Computed values

Crystal & Symmetry & Theory & Bulk modulus [GPa] \\
\hline
C$_{11}$H$_9$CuIN$_3$O & P-1, #2 & r²SCAN+rVV10 & 12 \\
Ag$_2$B$_2$S$_2$SeTe & C2, #5 & PBEsol & 80 \\
CuGdPb & P6$_3$mc, #186 & r2SCAN & 75 \\
LiHg2AlSe4 & I-4 & PET-OMat-S+D3(BJ) (machine-learned potential) & 44 \\
CrCo3As4 & Pm & r2SCAN & 116 \\
GeV$_5$ & Cmmm, #65 & PET-OMat-S (machine-learned potential) & 177 \\
TiTa2Nb2B6 & Cmmm & r2SCAN & 281 \\
Ag$_2$La$_3$Zn & P4/mmm, #123 & r2SCAN & 53 \\
Be$_3$O$_{12}$SSi$_3$Zn$_4$ & P-43n, #218 & r2SCAN & 136 \\
Hf$_2$MgNi$_9$ & P4/mmm, #123 & PET-OMat-S (machine-learned potential) & 161 \\
Br$_3$GeI$_3$Na$_2$Sn & R3, #146 & r²SCAN+rVV10 & 9 \\
Ce$_2$N$_2$Pb$_2$Se$_3$ & R-3m, #166 & r2SCAN & 74 \\